DFT results

trigonal AlFeNaH₆ (#149), -1.5% biaxial strain in the (0001) plane by DFT-PBEsol => volume 8.8 Å³/atom